{"formula": "Si₃GeC₂", "sg": "Cmc2₁, #36", "xc": "MACE-MPA-0 (machine-learned potential)", "unit cell volume [Å³]": 324.0, "number of formula units Z": 4, "volume per atom [Å³]": 13.50}